First-principles data

We ran r2SCAN+rVV10 on AlBi2BrCl4Te2 (space group C2/c) and found that its computed smallest direct gap is 1.22 eV and its computed fundamental gap including spin–orbit effects is 0.43 eV.

We ran HSE06 on tetragonal hafnium oxide and found that its computed smallest direct gap is 6.44 eV and its computed fundamental gap including spin–orbit effects is 6.37 eV. When HfO2 (amorphous) is measured, the band gap is 5.7 eV (electron energy loss spectroscopy). When HfO2 (phase not stated) is measured, the smallest direct gap is 5.9 eV.

We ran HSE06 on GaLa2N3 (space group C2/c) and found that its computed smallest direct gap is 2.78 eV and its computed fundamental gap including spin–orbit effects is 2.62 eV.

We ran r2SCAN+U on BMnO3 (space group P21/m) and found that its computed smallest direct gap is 1.48 eV.